First-principles data

crystal & symmetry & theory & remark & result \\
\hline
Ni$_{6}$O$_{7}$ & P$\bar{1}$, no. 2 & r2SCAN+U & - & largest local moment 1.66 Bohr magnetons; saturation magnetization 0.00 T; ferromagnetic stabilization energy relative to the lowest competing magnetic order -53 meV per magnetic atom \\
Mg5Al7O16 & P2/m & r²SCAN & the magnetic order is undecided & largest local moment 0.14 Bohr magnetons; saturation magnetization 0.04 T; Fermi-level spin polarization magnitude 99 % \\